According to r²SCAN+rVV10, monoclinic Nb₂Se [#12] has a unit cell volume (24 atoms) of 445.4 Å³.
According to PET-OMAD-S (machine-learned potential), antiperovskite Ti₃InC has a unit cell volume of 74.04 Å³, a number of formula units Z of 1 and a volume per atom of 14.81 Å³.
At the r²SCAN+rVV10 level, tetragonal Hg₃Cl₂ [#139] shows a unit cell volume (10 atoms) of 316.6 Å³.
According to MACE-MPA-0 (machine-learned potential), orthorhombic Na₂Pd₃O₄ [#71] has a unit cell volume of 226.2 Å³ and a number of atoms in the cell of 18.
According to GFN1-xTB (tight binding), trigonal SnPt₃S₄Se₄ [#156] has a unit cell volume of 210.2 Å³ and a number of formula units Z of 1.
At the DFT-PBEsol level, orthorhombic Ti₃MoGa₂ [#65] shows a unit cell volume of 183.4 Å³, a number of formula units Z of 2 and a volume per atom of 15.28 Å³.
According to r²SCAN+rVV10, triclinic KSb₂Se₄ [#2] has a unit cell volume of 409.5 Å³, a number of atoms in the cell of 14 and a volume per atom of 29.25 Å³.
At the AM05 level, B4 ZnO shows a unit cell volume (Z = 2) of 47.37 Å³.
According to DFT-r2SCAN, CaPt2ZnSi [P4/nmm] has a unit cell volume (Z = 2) of 178.4 Å³.
According to PET-MAD-S 1.6+D3(BJ) (machine-learned potential), monoclinic CdBiSbF₈ [#8] has a unit cell volume of 332.1 Å³ and a number of formula units Z of 2.
At the DFT-PBE level, tetragonal BaZrIn₆ [#123] shows a unit cell volume of 217.6 Å³, a number of atoms in the cell of 8 and a volume per atom of 27.20 Å³.
At the HSE06+D3 level, rhombohedral Cu₂Mg₂Se₃ [#166] shows a unit cell volume (hexagonal axes) of 370.4 Å³, a number of atoms in the cell of 21 and a volume per atom of 17.64 Å³.
According to optB86b-vdW, Pt3Rh [Pm-3m] has a unit cell volume (Z = 1) of 59.89 Å³.
According to LAK, tetragonal CrSn₂ [#139] has a unit cell volume of 115.7 Å³ and a number of atoms in the cell of 6.
According to r²SCAN+rVV10, trigonal Pd(SeO₃)₂ [#147] has a unit cell volume (Z = 1) of 116.2 Å³.
According to r²SCAN+D3(BJ), Kr [Im-3m] has a unit cell volume of 94.96 Å³ and a number of atoms in the cell of 2.
According to DFT-PBEsol, triclinic AgSO₄ [#2] has a unit cell volume of 168.6 Å³ and a number of formula units Z of 2.
At the LDA+U level, H4NiO2F2 [C2/m] shows a unit cell volume (18 atoms) of 136.0 Å³ and a volume per atom of 7.556 Å³.
According to DFT-r2SCAN, InAl3P4 [P-43m] has a unit cell volume of 173.8 Å³ and a number of formula units Z of 1.
At the r²SCAN+rVV10 level, triclinic C₁₉H₁₆FN₃O [#2] shows a unit cell volume of 738.4 Å³ and a number of atoms in the cell of 80.
At the DFT-r2SCAN level, NiRh4Zn5 [P4/mmm] shows a unit cell volume (10 atoms) of 129.6 Å³.
According to DFT-r2SCAN, monoclinic TaTiCo₃Ru₃ [#6] has a unit cell volume (Z = 1) of 103.5 Å³.
At the PET-OMat-S (machine-learned potential) level, Ta8Co2AlGa [P422] shows a unit cell volume (12 atoms) of 197.8 Å³ and a volume per atom of 16.48 Å³.
According to r²SCAN+rVV10, hexagonal Mg₂InAsTe₂ [#186] has a unit cell volume of 1134 Å³ and a number of atoms in the cell of 36.
At the DFT-PBEsol level, L21 VNi₂Al shows a unit cell volume (16 atoms) of 188.3 Å³.
According to DFT-r2SCAN, YbRhIn4 [Pmma] has a unit cell volume of 271.8 Å³, a number of atoms in the cell of 12 and a volume per atom of 22.65 Å³.
At the DFT-PBEsol level, rhombohedral CdZnTe₂ [#166] shows a unit cell volume (hexagonal axes) of 297.6 Å³ and a number of formula units Z of 3.
According to DFT-r2SCAN, Y2GeAs [Cmcm] has a unit cell volume (Z = 4) of 382.1 Å³ and a volume per atom of 23.88 Å³.
At the DFT-PBEsol level, tetragonal Pb₂ZrNbO₆ [#123] shows a unit cell volume of 137.0 Å³ and a number of formula units Z of 1.
At the PET-OMat-S (machine-learned potential) level, trigonal Ti₂MoAl₈Ni [#156] shows a unit cell volume (12 atoms) of 182.2 Å³ and a volume per atom of 15.19 Å³.
At the DFT-PBEsol level, rhombohedral MgCdTe₂ [#160] shows a unit cell volume (hexagonal axes) of 412.5 Å³ and a number of formula units Z of 3.
At the DFT-r2SCAN level, monoclinic Li₂SnSe₃ [#9] shows a unit cell volume of 618.2 Å³ and a number of formula units Z of 4.